Crystal; Symmetry; System; Method; Size of cubic forces relative to harmonic forces in per cent for classical thermal motion; Percent 4-phonon contribution to τ⁻¹ of heat-carrying phonons; Percentage contribution of tunneling to thermal conductivity
YbBr2; Pbcn; at 300 K; r2SCAN+rVV10; 26; 17; 15
ErNaO2; C2/c, No. 15; at 300 K; r²SCAN; 16; 12; 7